## Al$_{2}$MoO$_{6}$ (P4$_{2}$/mnm), gap: HSE06, wavelength: 589, thickness: 500
r2SCAN results
computed Kane energy at the minimum direct band gap: 0.00 eV

## AgZn$_{2}$InTe$_{4}$ (I-4)
r2SCAN results
computed Kane energy at the minimum direct band gap: 8.74 eV

## TlIn$_{7}$S$_{8}$ (R3m)
r2SCAN+rVV10 results
computed Kane energy at the minimum direct band gap: 2.44 eV

## ScV$_{2}$O$_{6}$ (Cm)
r2SCAN+U results
computed Kane energy at the minimum direct band gap: 0.03 eV
computed optical absorption edge minus bandgap: 0.02 eV
optical anisotropy Δn (589 nm): 0.185
index of refraction at 589 nm: 2.56